First-principles data

Formula & Symmetry & Theory & Result \\
\hline
Pd4BaGe & C2/m & DFT (r2SCAN) & EFG Vzz (Ba) -5.37 ×10²¹ V/m²; Ba quadrupolar asymmetry parameter ηQ 0.72; absolute value of the nuclear quadrupole coupling constant of barium 30.6 MHz; highest Ba NQR frequency 16.6 MHz; EFG Vzz (Ge) 4.62 ×10²¹ V/m²; Ge quadrupolar asymmetry parameter ηQ 0.86 \\
Pd2Ir2La3Si4 & Immm & DFT (r2SCAN) & EFG Vzz (Pd) 20.5 ×10²¹ V/m²; Pd quadrupolar asymmetry parameter ηQ 0.05; absolute value of the nuclear quadrupole coupling constant of palladium 327 MHz; highest Pd NQR frequency 98.0 MHz \\